Simulation summary

crystal  space group  case  theory  remark  result
rhombohedral sodium thallium calcium bromide Na3Tl3CaBr8  R-3m  -  r²SCAN+rVV10  -  field gradient Vzz (Ca) 0.33 ×10²¹ V/m²; field gradient's asymmetry (Ca) 0.00; quadrupole coupling size (Ca) 0.330 MHz; highest NQR line (Ca) 0.071 MHz
orthorhombic BaSi2O5 (barium disilicate)  Pnma  N dopant on an O site, 4c lattice site at (0.34, 0.25, 0.04) in reduced coordinates  r²SCAN with HSE06 band edges  further charges may be stable  unpaired electrons (charge 0) 1; unpaired electrons (charge -1) 0.00